First-principles data

When Bi3AsS6 (space group No. 36) is calculated with r²SCAN and r²SCAN+rVV10 (remark: signs depend on the cell's orientation), the Pockels coefficient r33 is 21.4 pm/V, the Pockels coefficient r13 is -7.44 pm/V, the Pockels coefficient r42 is -3.50 pm/V, the Pockels coefficient r51 is -2.84 pm/V and the Pockels coefficient r23 is -0.16 pm/V. We ran r²SCAN on Ga2InN3 (space group No. 9) (remark: signs depend on the cell's orientation) and found that its Pockels coefficient r23 is 0.44 pm/V, its Pockels coefficient r42 is 0.43 pm/V, its Pockels coefficient r31 is -0.06 pm/V and its Pockels coefficient r53 is 0.02 pm/V. We ran r²SCAN on β-AlCaNaF6 (remark: signs depend on the cell's orientation) and found that its Pockels coefficient r11 is -1.18 pm/V and its Pockels coefficient r41 is -0.11 pm/V. When CaAg2SiS4 (space group I222) is calculated with r²SCAN (remark: signs depend on the cell's orientation), the Pockels coefficient r63 is 2.36 pm/V, the Pockels coefficient r41 is 1.66 pm/V and the Pockels coefficient r52 is 1.03 pm/V. When MoNa3O3F3 (space group No. 146) is calculated with r²SCAN (remark: signs depend on the cell's orientation), the Pockels coefficient r33 is 3.56 pm/V, the Pockels coefficient r13 is 0.87 pm/V, the Pockels coefficient r11 is 0.61 pm/V, the Pockels coefficient r41 is 0.28 pm/V, the Pockels coefficient r51 is 0.22 pm/V and the Pockels coefficient r22 is 0.00 pm/V. We ran r²SCAN on LaSi3N5 (space group P212121) (remark: signs depend on the cell's orientation) and found that its Pockels coefficient r41 is 0.55 pm/V, its Pockels coefficient r52 is 0.52 pm/V and its Pockels coefficient r63 is 0.52 pm/V. We ran r²SCAN and r²SCAN+rVV10 on ZnMgSe2 (space group No. 122) (remark: signs depend on the cell's orientation) and found that its Pockels coefficient r41 is -1.38 pm/V and its Pockels coefficient r63 is -1.34 pm/V. We ran r²SCAN on CuGa5S8 (space group C2) (remark: signs depend on the cell's orientation) and found that its Pockels coefficient r12 is -2.31 pm/V, its Pockels coefficient r32 is 2.30 pm/V, its Pockels coefficient r43 is 2.26 pm/V, its Pockels coefficient r61 is -2.24 pm/V, its Pockels coefficient r63 is -0.58 pm/V and its Pockels coefficient r22 is -0.58 pm/V. When ZnBeTe2 (space group Cm) is calculated with r²SCAN and r²SCAN+rVV10 (remark: signs depend on the cell's orientation), the Pockels coefficient r11 is -1.72 pm/V, the Pockels coefficient r42 is 1.49 pm/V, the Pockels coefficient r23 is 1.27 pm/V, the Pockels coefficient r31 is 1.07 pm/V, the Pockels coefficient r53 is 0.98 pm/V and the Pockels coefficient r33 is -0.89 pm/V. We ran r²SCAN and r²SCAN+rVV10 on DyAl3Cl12 (space group P3112) (remark: signs depend on the cell's orientation) and found that its Pockels coefficient r41 is 0.27 pm/V and its Pockels coefficient r22 is 0.18 pm/V. We ran r²SCAN on NbMgYBaO6 (space group No. 1) (remark: signs depend on the cell's orientation) and found that its Pockels coefficient r33 is -3.62 pm/V, its Pockels coefficient r21 is 2.57 pm/V, its Pockels coefficient r62 is 2.34 pm/V, its Pockels coefficient r22 is 2.00 pm/V, its Pockels coefficient r43 is -1.71 pm/V and its Pockels coefficient r51 is 1.50 pm/V. When Al3GaSb4 (space group No. 215) is calculated with r²SCAN and r²SCAN+rVV10 (remark: signs depend on the cell's orientation), the Pockels coefficient r41 is -2.73 pm/V.